When tetragonal Zr<sub>4</sub>PtZn (I422) is calculated with DFT (r2SCAN), the unscreened Drude plasma energy is 3.15 eV, the smallest eigenvalue of the unscreened plasma frequency tensor is 2.61 eV, the ħω of the lowest plasmon is 15.92 eV, the −Re(ε)/Im(ε) at a wavelength of 633 nm is 0.45, the absorptance averaged over the solar spectrum in the opaque limit is 35 % and the fraction of daylight transmitted by a 10-nm-thick film is 26 %.

We ran DFT (r2SCAN) on cubic Hf<sub>3</sub>Zn (Pm-3m) and found that its unscreened Drude plasma energy is 3.34 eV, its ħω of the lowest plasmon is 14.93 eV, its −Re(ε)/Im(ε) at a wavelength of 633 nm is 0.32, its absorptance averaged over the solar spectrum in the opaque limit is 37 %, its fraction of daylight transmitted by a 10-nm-thick film is 21 % and its average interband ε₂ between 800 and 2500 nm is 46.

We ran DFT (r2SCAN) on tetragonal Y<sub>2</sub>Mg (P4/mmm) and found that its unscreened Drude plasma energy is 2.61 eV, its smallest eigenvalue of the unscreened plasma frequency tensor is 1.13 eV, its ħω of the lowest plasmon is 11.78 eV, its absorptance averaged over the solar spectrum in the opaque limit is 45 %, its fraction of daylight transmitted by a 10-nm-thick film is 30 % and its width of the hyperbolic frequency range is 0.00 eV.

When tetragonal Ca<sub>3</sub>ScMg<sub>4</sub> (P4/mmm) is calculated with DFT (r2SCAN), the unscreened Drude plasma energy is 4.55 eV, the smallest eigenvalue of the unscreened plasma frequency tensor is 4.29 eV, the ħω of the lowest plasmon is 10.14 eV, the −Re(ε)/Im(ε) at a wavelength of 633 nm is 0.59, the absorptance averaged over the solar spectrum in the opaque limit is 34 % and the fraction of daylight transmitted by a 10-nm-thick film is 41 %.

When monoclinic Sc<sub>6</sub>PdAs<sub>2</sub>S<sub>3</sub> (C2/m) is calculated with DFT (r2SCAN), the unscreened Drude plasma energy is 2.64 eV, the smallest eigenvalue of the unscreened plasma frequency tensor is 1.97 eV, the ħω of the lowest plasmon is 17.07 eV, the absorptance averaged over the solar spectrum in the opaque limit is 54 %, the fraction of daylight transmitted by a 10-nm-thick film is 46 % and the width of the hyperbolic frequency range is 0.00 eV.

We ran DFT (r2SCAN) on orthorhombic Sc<sub>2</sub>IrAgGa<sub>4</sub> (Amm2) and found that its unscreened Drude plasma energy is 3.75 eV, its smallest eigenvalue of the unscreened plasma frequency tensor is 3.01 eV, its ħω of the lowest plasmon is 14.71 eV, its absorptance averaged over the solar spectrum in the opaque limit is 45 %, its fraction of daylight transmitted by a 10-nm-thick film is 25 % and its width of the hyperbolic frequency range is 0.00 eV.

When orthorhombic NbNiSb (Pnma) is calculated with DFT (r2SCAN), the unscreened Drude plasma energy is 1.81 eV, the smallest eigenvalue of the unscreened plasma frequency tensor is 1.69 eV, the ħω of the lowest plasmon is 19.38 eV, the absorptance averaged over the solar spectrum in the opaque limit is 45 %, the fraction of daylight transmitted by a 10-nm-thick film is 23 % and the width of the hyperbolic frequency range is 0.00 eV.

We ran DFT (r2SCAN) on Na3Ag2Sn4 (C2/m) and found that its unscreened Drude plasma energy is 3.10 eV, its smallest eigenvalue of the unscreened plasma frequency tensor is 2.04 eV, its ħω of the lowest plasmon is 11.43 eV, its absorptance averaged over the solar spectrum in the opaque limit is 50 %, its fraction of daylight transmitted by a 10-nm-thick film is 15 % and its width of the hyperbolic frequency range is 0.00 eV.

When CaPdZn3 (Cmcm) is calculated with DFT (r2SCAN), the unscreened Drude plasma energy is 4.54 eV, the smallest eigenvalue of the unscreened plasma frequency tensor is 3.94 eV, the ħω of the lowest plasmon is 11.02 eV, the −Re(ε)/Im(ε) at a wavelength of 633 nm is 1.5, the absorptance averaged over the solar spectrum in the opaque limit is 23 % and the fraction of daylight transmitted by a 10-nm-thick film is 35 %.

We ran DFT (r2SCAN) on cubic ScMgNiGa (F-43m) and found that its unscreened Drude plasma energy is 5.32 eV, its ħω of the lowest plasmon is 13.66 eV, its −Re(ε)/Im(ε) at a wavelength of 633 nm is 0.15, its absorptance averaged over the solar spectrum in the opaque limit is 41 %, its fraction of daylight transmitted by a 10-nm-thick film is 42 % and its average interband ε₂ between 800 and 2500 nm is 33.

We ran DFT (r2SCAN) on Ti6AlBi2 (P-62m) and found that its unscreened Drude plasma energy is 1.24 eV, its smallest eigenvalue of the unscreened plasma frequency tensor is 0.78 eV, its ħω of the lowest plasmon is 16.94 eV, its absorptance averaged over the solar spectrum in the opaque limit is 46 %, its fraction of daylight transmitted by a 10-nm-thick film is 27 % and its width of the hyperbolic frequency range is 0.00 eV.

We ran DFT (r2SCAN) on La2IrPdCu (P4/nmm) and found that its unscreened Drude plasma energy is 3.25 eV, its smallest eigenvalue of the unscreened plasma frequency tensor is 1.87 eV, its ħω of the lowest plasmon is 10.82 eV, its absorptance averaged over the solar spectrum in the opaque limit is 45 %, its fraction of daylight transmitted by a 10-nm-thick film is 23 % and its width of the hyperbolic frequency range is 0.00 eV.

We ran DFT (r2SCAN) on monoclinic Ta<sub>3</sub>Al<sub>2</sub>Si<sub>4</sub> (C2) and found that its unscreened Drude plasma energy is 3.77 eV, its smallest eigenvalue of the unscreened plasma frequency tensor is 3.43 eV, its ħω of the lowest plasmon is 19.98 eV, its absorptance averaged over the solar spectrum in the opaque limit is 51 %, its fraction of daylight transmitted by a 10-nm-thick film is 27 % and its width of the hyperbolic frequency range is 0.00 eV.

When orthorhombic ZnPt<sub>2</sub>AuO<sub>6</sub> (Cmmm) is calculated with DFT (r2SCAN), the unscreened Drude plasma energy is 2.43 eV, the smallest eigenvalue of the unscreened plasma frequency tensor is 1.27 eV, the ħω of the lowest plasmon is 1.11 eV, the optical transparency window width ΔE above the plasmon is 1.13 eV, the absorptance averaged over the solar spectrum in the opaque limit is 72 % and the fraction of daylight transmitted by a 10-nm-thick film is 69 %.

We ran DFT (r2SCAN) on tetragonal Hf<sub>2</sub>Ru<sub>5</sub>AlB<sub>2</sub> (P4/mbm) and found that its unscreened Drude plasma energy is 3.67 eV, its smallest eigenvalue of the unscreened plasma frequency tensor is 2.71 eV, its ħω of the lowest plasmon is 22.69 eV, its absorptance averaged over the solar spectrum in the opaque limit is 49 %, its fraction of daylight transmitted by a 10-nm-thick film is 28 % and its width of the hyperbolic frequency range is 0.00 eV.

When cubic La<sub>4</sub>Pd<sub>12</sub>Ag (Im-3m) is calculated with DFT (r2SCAN), the unscreened Drude plasma energy is 3.68 eV, the ħω of the lowest plasmon is 9.73 eV, the absorptance averaged over the solar spectrum in the opaque limit is 51 %, the fraction of daylight transmitted by a 10-nm-thick film is 23 % and the average interband ε₂ between 800 and 2500 nm is 15.